tetragonal Mn2TeO6 in P4_2/mnm, tetragonal was studied in r2SCAN+U, where its total magnetic moment equals 0.00 μB per formula unit.
rhombohedral Zn2FeTaO6 in R3, rhombohedral was studied in r2SCAN+U, where its total spin moment equals 0.00 μB/formula unit.
Within DFT-PBE, C15 CeMg2 (remark: other calculations of this phase find no net moment) is found to have a magnetic moment of 1.06 μB/formula unit.
Within r2SCAN+U, rhombohedral NiScF6 in R-3, rhombohedral is found to have a magnetic moment of 0.00 μB per formula unit.
Sr2SbAs3O12 in C2/m was studied in DFT-HSE06, where its magnetic moment equals 0.00 μB/formula unit.
TiCr2NbO8 in C222 was studied in DFT-PBEsol (remark: another spin order may be lower), where its magnetic moment equals 5.00 μB/formula unit.
Within DFT-r2SCAN, Ni2GeO4 in Fd-3m (remark: other calculations of this phase find no net moment) is found to have a total spin moment of 4.00 μB/formula unit.
Within HISS, MgMn2Pt9 in P4/mmm (remark: other calculations of this phase find no net moment) is found to have a magnetic moment of 11.43 μB per formula unit.
triclinic Sn3NbTe5 in P-1, triclinic was studied in r2SCAN+rVV10, where its magnetic moment equals 0.00 μB/formula unit.
rhombohedral Mn2Co4InAl in R-3m, rhombohedral was studied in DFT-PBE (remark: another spin order may be lower), where its magnetic moment equals 8.33 μB/formula unit.
Ag4CdHf2OF12 in C2/m was studied in r2SCAN+rVV10, where its magnetic moment per formula unit equals 0.00 μB.
Within DFT-PBE, trigonal Pb2ZrVS6 in P-3m1, trigonal (remark: another spin order may be lower) is found to have a magnetic moment of 0.74 μB per formula unit.
Within r2SCAN+rVV10, cubic Pb2RuBiO6 in Fm-3m, cubic (remark: another spin order may be lower) is found to have a total magnetic moment of 3.00 μB/formula unit.
gamma′-Ni3Al in Pm-3m was studied in revPBE, where its total spin moment equals 0.6 μB/formula unit.
Within DFT-r2SCAN, cubic Mn3GeC in Pm-3m, cubic is found to have a total spin moment of 0.00 μB/formula unit.
Within DFT (LDA), orthorhombic RuCo5 in Cmmm, orthorhombic (remark: another spin order may be lower) is found to have a magnetic moment of 6.29 μB per formula unit.
Within DFT (LDA), hexagonal PrMn3C2 in P6/mmm, hexagonal is found to have a magnetic moment of 0.00 μB/formula unit.
tetragonal BiTh3O2N2 in P-4m2, tetragonal was studied in DFT-r2SCAN, where its net moment equals 0.00 μB/formula unit.
Within PBE+U, cubic Ca2CrReO6 in Fm-3m, cubic (remark: doubtful) is found to have a total magnetic moment of 1.00 μB per formula unit.
Within DFT-r2SCAN, Ba2EuAsO6 in Fm-3m is found to have a total spin moment of 6.0 μB per formula unit.
rhombohedral BaTi2SnO6 in R3m, rhombohedral was studied in r2SCAN+rVV10, where its magnetic moment equals 0.00 μB per formula unit.
Nb2FeCoB2 in Pmc21 was studied in DFT-r2SCAN, where its magnetic moment equals 3.0 μB per formula unit.
Within DFT-r2SCAN, orthorhombic La(BrO)(CO3) in Amm2, orthorhombic is found to have a net moment per formula unit of 0.00 μB.
orthorhombic CsNaLiGaAs2 in Pbcm, orthorhombic was studied in DFT-r2SCAN, where its M_tot equals 0.00 μB per formula unit.